According to DFT (r2SCAN), a neutral Se vacancy (site 1 of 5) in a sheet of V$_2$Sn$_2$S$_3$Se$_5$ (36-atom supercell, referenced to the pure elements) has a formation enthalpy of -1.17 eV.